[AMSET without the carriers' screening of phonons (r2SCAN's bands fitted to HSE06's, with spin-orbit coupling)] monoclinic BaCu2SiTe4 (space group Cc), temperature: 600, bands: hse06, carriers: holes, doping: 19: mobility of holes at 600 K by AMSET = 24 cm²/(V s), mobility of holes at 600 K by AMSET along the second-best axis = 21 cm²/(V s), share of polar phonons in the pure crystal's scattering of holes at 600 K = 97 %, rate at which polar phonons scatter holes in the pure crystal at 600 K = 109.2 per ps, mobility with 10¹⁹ holes per cm³ at 600 K by AMSET = 20 cm²/(V s), conductivity with 10¹⁹ holes per cm³ at 600 K by AMSET = 32 S/cm
[AMSET without the carriers' screening of phonons (r2SCAN's bands fitted to HSE06's, with spin-orbit coupling)] chalcopyrite LiInTe2: mobility of holes at 600 K by AMSET = 14 cm²/(V s), peak power factor with holes at 600 K by AMSET = 9.7 μW/(cm K²), Seebeck coefficient with 10¹⁹ holes per cm³ at 600 K by AMSET = 399 μV/K, peak figure of merit with holes at 600 K for an assumed lattice = 0.41, mobility of holes at 600 K by AMSET along the second-best axis = 13 cm²/(V s), rate at which polar phonons scatter holes in the pure crystal at 600 K = 163.9 per ps
[AMSET without the carriers' screening of phonons (r2SCAN's bands fitted to HSE06's, with spin-orbit coupling)] tetragonal Ga4SnSb2Te (space group I-42m): mobility of holes at 600 K by AMSET = 229 cm²/(V s), peak power factor with holes at 600 K by AMSET = 41.3 μW/(cm K²), Seebeck coefficient with 10¹⁹ holes per cm³ at 600 K by AMSET = 322 μV/K, peak figure of merit with holes at 600 K for an assumed lattice = 1.26, mobility of holes at 600 K by AMSET along the second-best axis = 220 cm²/(V s), rate at which polar phonons scatter holes in the pure crystal at 600 K = 16.9 per ps
[AMSET without the carriers' screening of phonons (r2SCAN's bands fitted to HSE06's, with spin-orbit coupling)] hexagonal LuZn3N3 (space group P63/mmc): mobility of holes at 600 K by AMSET = 11 cm²/(V s), peak power factor with holes at 600 K by AMSET = 7.1 μW/(cm K²), Seebeck coefficient with 10¹⁹ holes per cm³ at 600 K by AMSET = 399 μV/K, peak figure of merit with holes at 600 K for an assumed lattice = 0.34, mobility of holes at 600 K by AMSET along the second-best axis = 14 cm²/(V s), rate at which polar phonons scatter holes in the pure crystal at 600 K = 180.2 per ps
[AMSET without the carriers' screening of phonons (r2SCAN's bands fitted to HSE06's, with spin-orbit coupling)] BaAgP (space group P63/mmc), temperature: 600, bands: hse06, carriers: holes, doping: 19: mobility of holes at 600 K by AMSET = 71 cm²/(V s), mobility of holes at 600 K by AMSET along the second-best axis = 100 cm²/(V s), share of polar phonons in the pure crystal's scattering of holes at 600 K = 98 %, rate at which polar phonons scatter holes in the pure crystal at 600 K = 99.3 per ps, mobility with 10¹⁹ holes per cm³ at 600 K by AMSET = 64 cm²/(V s), conductivity with 10¹⁹ holes per cm³ at 600 K by AMSET = 103 S/cm